Simulation summary

crystal & space group & method & result \\
\hline
Al$_{9}$Rh$_{3}$Mg$_{2}$ & C2/c, No. 15 & r2SCAN & Rh 4d projected DOS at the Fermi level (states/eV per Rh atom) 0.29; Al 3p projected DOS at the Fermi level (states/eV per Al atom) 0.30 \\
HgYbF$_{4}$ & P4/mmm, No. 123 & r2SCAN & Yb 5d projected DOS at the Fermi level (states/eV per Yb atom) 0.065; Yb 4f projected DOS at the Fermi level (states/eV per Yb atom) 4.51; Hg 5d projected DOS at the Fermi level (states/eV per Hg atom) 0.004; F 2p projected DOS at the Fermi level (states/eV per F atom) 0.097 \\